DFT results

| compound | space group | system | theory | remark | result |
|---|---|---|---|---|---|
| wadsleyite (Mg2SiO4) | Imma | Mn substituting for Si, 1 in 8 | PBEsol | - | cell spin magnetic moment 3 Bohr magnetons; largest atomic spin magnetic moment 2.296 Bohr magnetons |
| Ba3Y4O9 | R3 | Au substituting for Y (site 4 of 4), 25% Au | r2SCAN | - | cell spin magnetic moment 2 Bohr magnetons; largest atomic spin magnetic moment 0.878 Bohr magnetons |
| KBe4As3 | P4/mmm | neutral vacancy on the K sublattice (V_K), 32-atom supercell | HSE12s | doubtful | cell spin magnetic moment 0.000 Bohr magnetons; largest atomic spin magnetic moment 0.000 Bohr magnetons |
| CsAcSSe | R3m | neutral H interstitial (H_i), 28-atom supercell | DD-RSH-CAM | doubtful | cell spin magnetic moment 1 Bohr magnetons |